DFT results

Calculations on Ag2GeO3 in P212121 with r2SCAN meta-GGA yield an rms displacement of O along the a axis at 298 K of 0.122 Å, an RMS atomic displacement (O, b axis, 298 K) of 0.119 Å and a u_rms of O along c at 298 K of 0.115 Å.